spinel ZnCr2S4 in Fd-3m was studied in OFR2, where its spin moment of chromium equals 2.59 μB.